Simulation summary

With r²SCAN, we obtain for ordered Fe3Al2.5Ga1.5 (Pm, monoclinic) (remark: doubtful) an average distance from the Fe site to its first coordination shell of 2.627 Å.